- PdOsAs2Se2 (space group P21): r2SCAN+rVV10 total spin moment 0.00 μB per formula unit
- CaNiF6 (space group R-3): r2SCAN+U magnetic moment per formula unit 0.00 μB
- LiMg6CrO8 (space group Fm-3m): HSE06 hybrid DFT total magnetic moment 0.00 μB per formula unit
- sodium yttrium tungsten oxide NaY5W12O32 (space group Pm): r2SCAN meta-GGA total magnetic moment 0.00 μB per formula unit
- PbBiO2Cl (space group Cmcm): r2SCAN meta-GGA total magnetic moment 0.00 μB per formula unit
- Fe-Co-Al compound FeCo2Al (space group P4/mmm): GGA-PBEsol total magnetic moment 4.80 μB/formula unit
- VPt2Se4Te2 (space group C2/m): PBE+D3(BJ) (remark: another spin order may be lower) total magnetic moment 1.64 μB per formula unit
- Cu2B2Te3S (space group C2): HSE06 hybrid DFT magnetic moment 0.00 μB per formula unit